DFT results

Cu₅AgNb₂Ti₂ (P4mm, tetragonal) by r2SCAN+rVV10 → average DOS within approximately ±0.2 eV of the Fermi level 0.627 states/eV per atom, electron spin polarization in an energy window around EF 2.77 %, maximum local spin moment 0.340 Bohr magnetons
AgFe(SeO4)2 (C2/m) by r2SCAN+U → average volume per atom 13.7 A^3/atom
Pd16Se7 (I-43m) by r2SCAN meta-GGA → average volume per atom 17.2 A^3/atom
β-Ga1.75Al0.25O3/β-In0.25Al0.75GaO3 heterostructure on a (001) β-Ga1.75Al0.25O3 substrate by a dielectric-dependent hybrid with spin–orbit coupling → electron barrier from β-Ga1.75Al0.25O3 into β-In0.25Al0.75GaO3 0.201 eV, computed Eg(β-Ga1.75Al0.25O3) 5.297 eV, computed Eg(β-In0.25Al0.75GaO3) 5.546 eV
ordered Ba₀.₅Sr₀.₅BiO₃ (P2₁, monoclinic), hole-type charge carriers by HSE06 with spin–orbit coupling → thermopower S with 1e+18 carriers/cm³ at 900 K 576 μV K⁻¹, thermopower S with 1e+19 carriers/cm³ at 900 K 537 μV K⁻¹, thermopower S with 1e+20 carriers/cm³ at 900 K 341 μV K⁻¹, thermopower S with 1e+21 carriers/cm³ at 900 K 145 μV K⁻¹
InSc₃S₆ (R3, rhombohedral) by r2SCAN+rVV10+SOC → average volume per atom 21.3 A^3/atom
ZnGaInO₄ (P2/m, monoclinic), Sn at the In position complexed with a vacant O site, modeled as an ordered alloy by HSE06 hybrid DFT → charge-state transition level (+3/+1) referenced to the VBM 2.14 eV, charge-state transition level (+3/+1) under the CBM 0.85 eV
phenakite-type BeLi₂F₄, evaluated at temperature T = 300 K by r2SCAN meta-GGA → median mean free path Λ of thermal energy carriers 26 nm, median group velocity vg of the heat carriers 2.7 km s⁻¹, median relaxation time of heat-carrying phonons 8.4 ps
SnZrS₃Se (Cm, monoclinic), 2D form, thickness of 2 layers by r2SCAN+D3(BJ) → cleavage energy Ecl 0.32 J/m²
Si (Ia-3) by r2SCAN meta-GGA → average QTAIM charge of Si 0.00 e
La₂MgGeO₆ (R3̄, rhombohedral), -1% equibiaxial strain in (0001) by HSE06+BSE (remark: doubtful) → binding energy Eb of the lowest-energy direct exciton 0.586 eV, energy of the first bright exciton 5.683 eV, index of refraction n at a wavelength of 589 nm accounting for electron-hole attraction 2.131
Sn₂Ca₆NS (Fm3̄m, cubic) by r2SCAN+rVV10 → principal component of the electric field gradient at the calcium site -6.69 ×10²¹ V/m², Ca-site field-gradient asymmetry parameter 0.00, Ca quadrupolar coupling constant CQ (absolute value) 6.60 MHz, highest pure quadrupole resonance frequency of calcium 1.41 MHz, principal component of the electric field gradient at the tin site 0.00 ×10²¹ V/m², principal component of the electric field gradient at the nitrogen site 0.00 ×10²¹ V/m²